Q: What does r²SCAN give for MgRh5Ga4 [P4/mmm]?
A: The real part of the dielectric constant at a wavelength of 633 nm is 3.3 and the Im(ε) at 633 nm is 17.

Task: estimate the r²SCAN result for monoclinic As<sub>2</sub>Pd<sub>7</sub>Se<sub>2</sub> [C2/m].
Answer: real part of the dielectric constant at a wavelength of 633 nm -4.1 and Im(ε) at 633 nm 17

Q: What does r²SCAN give for hexagonal Co<sub>3</sub>Ta<sub>4</sub> [P6/mmm]?
A: The real part of the dielectric constant at a wavelength of 633 nm is -0.68 and the Im(ε) at 633 nm is 29.

Q: What does r²SCAN give for Nb2WMo8 [C2/m]?
A: The real part of the dielectric constant at a wavelength of 633 nm is -1.7 and the Im(ε) at 633 nm is 30.

Task: estimate the r²SCAN result for tetragonal AuCo<sub>2</sub>Ta<sub>2</sub> [P4/mbm].
Answer: real part of the dielectric constant at a wavelength of 633 nm 14 and Im(ε) at 633 nm 22

Task: estimate the r²SCAN result for tetragonal Fe<sub>2</sub>MnNNi [P4/mmm].
Answer: real part of the dielectric constant at a wavelength of 633 nm 6.0 and Im(ε) at 633 nm 15

Q: What does r²SCAN give for rhombohedral Al<sub>3</sub>IrLa<sub>2</sub> [R-3m]?
A: The real part of the dielectric constant at a wavelength of 633 nm is -6.0 and the Im(ε) at 633 nm is 23.

Task: estimate the r²SCAN result for MnNi2Zn2 [C2/m].
Answer: real part of the dielectric constant at a wavelength of 633 nm -2.5 and Im(ε) at 633 nm 18

Task: estimate the r²SCAN result for tetragonal Rh<sub>2</sub>Si<sub>2</sub>Y [I4/mmm].
Answer: real part of the dielectric constant at a wavelength of 633 nm -2.5 and Im(ε) at 633 nm 17

Task: estimate the r²SCAN result for Y6AuSe2S3 [C2/m].
Answer: real part of the dielectric constant at a wavelength of 633 nm -6.0 and Im(ε) at 633 nm 11

Q: What does r²SCAN give for monoclinic AgBaMg<sub>11</sub> [C2/m]?
A: The real part of the dielectric constant at a wavelength of 633 nm is -23 and the Im(ε) at 633 nm is 16.

Q: What does r²SCAN give for tetragonal Ga<sub>2</sub>Rh<sub>4</sub>YZn [P4/mmm]?
A: The real part of the dielectric constant at a wavelength of 633 nm is 7.7 and the Im(ε) at 633 nm is 20.

Q: What does r²SCAN give for monoclinic HfRh<sub>2</sub>Zr<sub>6</sub> [C2/m]?
A: The real part of the dielectric constant at a wavelength of 633 nm is -4.2 and the Im(ε) at 633 nm is 24.

Q: What does r2SCAN+rVV10 give for CoRuS2 [P-4m2]?
A: The real part of the dielectric constant at a wavelength of 633 nm is 7.6 and the Im(ε) at 633 nm is 19.

Task: estimate the r²SCAN result for orthorhombic Ga<sub>5</sub>HfIr<sub>6</sub> [Immm].
Answer: real part of the dielectric constant at a wavelength of 633 nm 4.8 and Im(ε) at 633 nm 16

Task: estimate the r²SCAN result for WFe2Ir [I-4m2].
Answer: real part of the dielectric constant at a wavelength of 633 nm 8.1 and Im(ε) at 633 nm 30